Li3ZnNb4O12 (P1, triclinic) was studied in r²SCAN+DMFT at 600 K with no U on the anions, paramagnetic, from the conductivity under 0.5 eV, where its DMFT plasma frequency from the optical conductivity below 0.5 eV equals 2.11 eV.
Within r2SCAN meta-GGA, Ag4Au7Al (P-3m1, trigonal) is found to have an average volume per atom of 17.3 Å³ per atom.
YCu2Zn9 (I41/amd, tetragonal) was studied in r2SCAN meta-GGA, where its shear modulus equals 64 GPa and its E equals 160 GPa.
Within r²SCAN+rVV10, SrZrSb2 (R-3m, rhombohedral) is found to have an EFG V_zz (Sr) of -0.13 ×10²¹ V/m², a strontium electric field gradient (EFG) asymmetry parameter of 0.00, a magnitude of C_Q(Sr) of 0.988 MHz, a highest Sr NQR frequency of 0.165 MHz, an EFG V_zz (Zr) of -2.69 ×10²¹ V/m² and a zirconium electric field gradient (EFG) asymmetry parameter of 0.00.
Within DFT (PBEsol), a slab model of the (001) surface of Mg6Pt5Ag (about 14 Å thick ({101} on the underlying tetragonal axes), with Zn for the outermost Mg) is found to have an avg. NN distance r_NN of 2.683 Å, a distance between the outermost atomic planes of 11.37 Å and a shortest interatomic distance between a substituted site and the remainder of the film of 2.688 Å.
The point defect H_i in hafnon (hafnium(IV) silicate) was studied in the study of a defect in DD-RSH-CAM (with r²SCAN's lattice and size correction), where its donor ionisation energy E_C − E_D calculated with DD-RSH-CAM equals 3.03 eV, its defect acceptor level above the VBM (DD-RSH-CAM) equals 5.89 eV, its depth of the deepest CTL from the closest band edge (DD-RSH-CAM functional) equals 3.03 eV and its E_f(H_i⁺) at the VBM (DD-RSH-CAM, relative to H2 gas) equals -3.15 eV.
Na2FeBr4 (Cmmm, orthorhombic) (spins parallel) was studied in DFT (PBEsol), where its a equals 8.590 Å, its lattice parameter b equals 11.62 Å, its unit-cell parameter c equals 3.870 Å, its calculated density equals 3.623 g/cm3 and its avg. NN distance r_NN equals 2.699 Å.
Within r²SCAN+U+rVV10 shifted to the HSE06 gap, cobaltic fluoride (C2/m, monoclinic) is found to have a refractive index at 589 nm at 44° to the c axis of 1.55, a refractive index at 589 nm for light polarized along b of 1.65 and an index of refraction at 26° to the a-axis for a wavelength of 589 nm of 1.78. In the lab, CoF3 (R-3c) shows a refractive index of 1.703 (at 589 nm, in the basal plane).
Within MACE-MPA-0 (machine-learned potential), LiFe2Si (Fm-3m, cubic) is found to have a bulk modulus K of 130 GPa.
Within HSE06 hybrid DFT, F on N's site next to Mn on Ga's site in wurtzite GaN (P63mc) is found to have a pair binding energy (Fermi level at the valence band maximum, energy cost of separating the pair) of -0.75 eV, a pair binding energy (Fermi level in the middle of the gap, energy cost of separating the pair) of 1.45 eV, a pair binding energy (Fermi level at the conduction band minimum, energy cost of separating the pair) of 0.69 eV and a pair binding energy (neutral defects, energy cost of separating the pair) of 2.02 eV.
Y3InO (Pm-3m) (on the lattice of Y3AlO) was studied in DFT (PBEsol), where its ρ(300 K) equals 20.9 μΩ cm.
Electron carriers in Sr2CaMgSe4 (P2/m, monoclinic) was studied in HSE06 + SOC, where its 900 K Seebeck coefficient when doped to 1e+18 carriers per cubic centimeter equals -634 μV/K, its 900 K Seebeck coefficient when doped to 1e+19 carriers per cubic centimeter equals -436 μV/K, its 900 K Seebeck coefficient when doped to 1e+20 carriers per cubic centimeter equals -246 μV/K and its 900 K Seebeck coefficient when doped to 1e+21 carriers per cubic centimeter equals -93 μV/K.
Al on Zr's site in ZrO2 (P42/nmc) was studied in DD-RSH-CAM (remark: further charges may be stable), where its transition level (1−/1+) above E_v equals 2.20 eV and its transition level (1−/1+) below E_c equals 4.45 eV.
Within r²SCAN+rVV10, Fm-3m HoAs(100) on P-3m1 ZrTe2(0001) is found to have a work of separation per unit area of 0.49 J m-2, a shortest interatomic distance across the interface of 3.29 Å and a work function difference (HoAs minus ZrTe2) of -1.02 eV.
Within r²SCAN+rVV10, Lu2O3(110) on CsBr(110) is found to have a work of separation per unit area of 0.51 J m-2, a shortest interatomic distance across the interface of 2.89 Å and an interface dipole Δ of 0.40 eV.
Sc2InN (R-3m) was studied in r2SCAN meta-GGA, where its wavelength of the dip in R(λ) equals 440 nm and its reflectance at the dip equals 42 %.